Simulation summary

Formula, Symmetry, Functional, Centre of the most intense infrared absorption band [cm⁻¹], Integrated intensity of the strongest infrared absorption band [km/mol], Total IR intensity [km/mol], Highest longitudinal-optic (LO) polar mode frequency [cm⁻¹]
K2ThF6, P-62m, r2SCAN, 163, 605, 2118, 440
HgRb2O2, I4/mmm, r2SCAN, 616, 775, 1263, 689
AuPb2I7, P-1, r2SCAN+rVV10 and r2SCAN, 45, 269, 893, 186
Sr2ZnS3, Pnma, r2SCAN, 191, 522, 2032, 331
GaC4N2H4Cl3, C2/c, r2SCAN+rVV10 and r2SCAN, 143, 225, 1416, 3204
LaCaNS, R3m, r2SCAN, 206, 1779, 4157, 469
SrSbAsO6, P312, r2SCAN, 523, 2235, 5552, 728
RbAs, P2_12_12_1, r2SCAN+rVV10 and r2SCAN, 113, 18.9, 108, 211
Mg2OSe, Pmmn, r2SCAN, 478, 685, 2521, 617
AuGd3O6, P-1, r2SCAN and HSE06, 309, 1231, 7554, 675